DFT results

Crystal	Space group	System	Method	Remark	Result
monoclinic RuMg2La2	C2/c	-	DFT (r2SCAN)	-	plasma frequency 2.72 eV; rms Fermi velocity 2.87 ×10⁵ m/s; resistivity times mean free path 20.8 ×10⁻¹⁶ Ω m²; lowest plasma frequency 2.24 eV; highest plasma frequency 3.21 eV; resistivity times mean free path along best axis 15.2 ×10⁻¹⁶ Ω m²
BaAg2Te2	P-1	-	r²SCAN+rVV10	-	mean electron mass 0.21 electron masses
LaNi2Ga2	P4/nmm	-	DFT (r2SCAN)	-	interband ε2 (0.5 eV) 94; interband ε2 (0.75 eV) 54; interband ε2 (1 eV) 36; interband ε2 (1.25 eV) 22; interband ε2 (1.5 eV) 20; interband ε2 (2 eV) 16
monoclinic Al2Ga5	C2/c	-	DFT (r2SCAN)	-	field gradient Vzz (Al) -1.42 ×10²¹ V/m²; field gradient's asymmetry (Al) 0.42; quadrupole coupling size (Al) 5.05 MHz; highest NQR line (Al) 1.47 MHz
In0.25Ga0.75N	P63mc	chemically disordered alloy	DFT (r2SCAN)	-	volume 12.3 Å³ per atom
tetragonal ordered Mg0.2Cd0.8Te	I-4m2	Cd-site vacancy, 4e site (0, 0, 0.2)	r²SCAN+rVV10 with HSE06 band edges	further charges may be stable	emission width at 300 K (electron capture at charge -1) 0.32 eV
orthorhombic ReCe3N6	Cmc21	-	DFT (r2SCAN)	-	resistivity times mean free path along worst axis 361 ×10⁻¹⁶ Ω m²; spin polarisation of current 100 %
β-arsenic(III) telluride	R-3m	-	r²SCAN+SOC	The undoped crystal's own electrons and holes change the coefficient by 10 μV/K or more up to 10¹⁸ per cm³ at 300 K, up to 10¹⁹ at 600 K and up to 10²⁰ at 900 K, and the second set's often at heavier doping and lower temperature too. Those values, of which some even have their sign reversed, hang on the gap, and on giving electrons and holes the same relaxation time. r2SCAN usually makes a gap too narrow. HSE06 gives these bands a gap of 0.38 eV	undoped conductivity over relaxation time (a, 300 K) 0.071 ×10¹⁸ per Ω m s; undoped conductivity over relaxation time (a, 600 K) 1.7 ×10¹⁸ per Ω m s; undoped conductivity over relaxation time (a, 900 K) 6.4 ×10¹⁸ per Ω m s; undoped conductivity over relaxation time (c, 300 K) 0.036 ×10¹⁸ per Ω m s; undoped conductivity over relaxation time (c, 600 K) 0.83 ×10¹⁸ per Ω m s; undoped conductivity over relaxation time (c, 900 K) 3.2 ×10¹⁸ per Ω m s
rhombohedral NpEu6O12	R-3	-	hybrid DFT (HSE06)	-	calculated band gap 3.22 eV
tetragonal GaInCu2S4	I-4	-	strained cells' levels (r²SCAN, without spin-orbit coupling)	-	holes' deformation potential 1.6 eV
tetragonal InAgSiSe4	I-4	-	r²SCAN and r²SCAN+rVV10	-	largest Pockels coefficient 5.05 pm/V; largest n3r 95.5 pm/V; largest n3r over the permittivity along the field 9.68 pm/V
cubic ordered Ga0.25Al0.75Sb	P-43m	Al-site vacancy	r²SCAN+rVV10 with HSE06 band edges	-	unpaired electrons (charge +1) 0.00; unpaired electrons (charge 0) 3; unpaired electrons (charge -1) 2; unpaired electrons (charge -2) 1; unpaired electrons (charge -3) 0.00